First-principles data

formula; space group; system; functional; remark; result
ilmenite-type LiNbO₃; -; O vacancy (V_{O}); HSE06; further charges may be stable; "transition level above valence band (+2/0) 3.99 eV; transition level below conduction band (+2/0) 1.51 eV; transition level above valence band (0/-1) 4.72 eV; transition level below conduction band (0/-1) 0.77 eV; transition level above valence band (-1/-2) 4.79 eV; transition level below conduction band (-1/-2) 0.71 eV"
K2SO4; Pnma; -; HSE06; -; theoretical band gap 7.37 eV